Calculated properties

* trigonal Hg2Zn3Te5 (P3221): r2SCAN+rVV10 cell volume V 825.0 Å³, number of atoms in the cell 30